Computed values

Q: What does r2SCAN meta-GGA give for RhZnAl3 [P21/c]?
A: The per-atom electron population of the occupied Rh(4d) states is 8.5, the centre of gravity of the occupied Rh 4d states with respect to the Fermi energy is -3.46 eV, the per-atom electron population of the occupied Zn(3d) states is 9.9, the centre of gravity of the occupied Zn 3d states with respect to the Fermi energy is -8.20 eV, the per-atom electron population of the occupied Al(3p) states is 2.4 and the centre of gravity of the occupied Al 3p states with respect to the Fermi energy is -4.37 eV.

Task: estimate the r²SCAN+rVV10 result for CuNb$_{2}$Te$_{4}$ [No. 156].
Answer: per-atom electron population of the occupied Cu(3d) states 9.8, centre of gravity of the occupied Cu 3d states with respect to the Fermi energy -3.07 eV, per-atom electron population of the occupied Nb(4d) states 4.4, centre of gravity of the occupied Nb 4d states with respect to the Fermi energy -2.14 eV, per-atom electron population of the occupied Te(5s) states 1.7 and centre of gravity of the occupied Te 5s states with respect to the Fermi energy -11.46 eV

Q: What does r²SCAN+rVV10 give for C$_{18}$H$_{12}$Br$_{2}$S$_{4}$ [No. 14]?
A: The per-atom electron population of the occupied C(2p) states is 3.1, the per-atom electron population of the occupied H(1s) states is 0.6, the centroid of the occupied H 1s PDOS (E$_{VBM}$ = 0) is -6.43 eV, the per-atom electron population of the occupied S(3p) states is 3.9, the centroid of the occupied S 3p PDOS (E$_{VBM}$ = 0) is -4.50 eV and the per-atom electron population of the occupied Br(4p) states is 5.0.

Q: What does r²SCAN+rVV10 give for K$_{3}$Sb$_{2}$ScSe$_{6}$ [No. 12]?
A: The per-atom electron population of the occupied Se(4p) states is 4.8 and the centroid of the occupied Se 4p PDOS (E$_{VBM}$ = 0) is -2.27 eV.

Q: What does r²SCAN+rVV10 give for C$_{4}$H$_{8}$ClN$_{3}$O [No. 14]?
A: The per-atom electron population of the occupied N(2p) states is 3.6, the centroid of the occupied N 2p PDOS (E$_{VBM}$ = 0) is -5.36 eV, the per-atom electron population of the occupied Cl(3p) states is 5.7 and the centroid of the occupied Cl 3p PDOS (E$_{VBM}$ = 0) is -0.69 eV.

Q: What does r²SCAN+rVV10 give for CsNaHgCl4 [P21/m]?
A: The per-atom electron population of the occupied Cs(5p) states is 6.0, the centroid of the occupied Cs 5p PDOS (E$_{VBM}$ = 0) is -6.12 eV, the per-atom electron population of the occupied Hg(5d) states is 10, the centroid of the occupied Hg 5d PDOS (E$_{VBM}$ = 0) is -5.15 eV, the per-atom electron population of the occupied Cl(3p) states is 5.7 and the centroid of the occupied Cl 3p PDOS (E$_{VBM}$ = 0) is -1.13 eV.

Task: estimate the r²SCAN+rVV10 result for GaI$_{3}$InLi [No. 11].
Answer: per-atom electron population of the occupied I(5p) states 5.3 and centroid of the occupied I 5p PDOS (E$_{VBM}$ = 0) -2.54 eV

Task: estimate the r2SCAN meta-GGA result for Sc2ZrCuO [P4/mmm].
Answer: per-atom electron population of the occupied Sc(3d) states 1.9, centre of gravity of the occupied Sc 3d states with respect to the Fermi energy -1.72 eV, per-atom electron population of the occupied Zr(4d) states 3.1, centre of gravity of the occupied Zr 4d states with respect to the Fermi energy -1.66 eV, per-atom electron population of the occupied Cu(3d) states 9.6 and centre of gravity of the occupied Cu 3d states with respect to the Fermi energy -2.84 eV

Task: estimate the r2SCAN meta-GGA result for AuInAl [P4/nmm].
Answer: per-atom electron population of the occupied Al(3p) states 2.1 and centre of gravity of the occupied Al 3p states with respect to the Fermi energy -3.92 eV

Task: estimate the r2SCAN meta-GGA result for La12Co6Ni [Im-3].
Answer: per-atom electron population of the occupied La(5d) states 2.3, centre of gravity of the occupied La 5d states with respect to the Fermi energy -1.51 eV, per-atom electron population of the occupied La(4f) states 0.2, centre of gravity of the occupied La 4f states with respect to the Fermi energy -1.16 eV, per-atom electron population of the occupied Co(3d) states 7.9 and centre of gravity of the occupied Co 3d states with respect to the Fermi energy -1.73 eV

Task: estimate the r²SCAN+rVV10 result for AsAuTe$_{4}$ [No. 12].
Answer: per-atom electron population of the occupied Te(5s) states 1.9, centre of gravity of the occupied Te 5s states with respect to the Fermi energy -11.56 eV, per-atom electron population of the occupied Te(5p) states 4.1 and centre of gravity of the occupied Te 5p states with respect to the Fermi energy -3.39 eV

Task: estimate the r2SCAN meta-GGA result for Re$_{2}$Sc$_{3}$Si$_{4}$ [No. 15].
Answer: per-atom electron population of the occupied Sc(3d) states 2.0, centre of gravity of the occupied Sc 3d states with respect to the Fermi energy -2.21 eV, per-atom electron population of the occupied Re(5d) states 6.2, centre of gravity of the occupied Re 5d states with respect to the Fermi energy -2.81 eV, per-atom electron population of the occupied Si(3p) states 3.0 and centre of gravity of the occupied Si 3p states with respect to the Fermi energy -3.71 eV